Simulation summary

Gd2USe5 in Pnma; DFT (r2SCAN); magnetic moment per atom: 0.00 μB per atom
BaAu2GeSe2S2 in C2, temp. 600 K; r2SCAN+rVV10; third-order force as a percentage of the second-order force for classical thermal displacements: 30; percentage of the inverse lifetime of heat-carrying phonons due to four-phonon collisions: 22; off-diagonal contribution to lattice thermal conductivity in percent: 17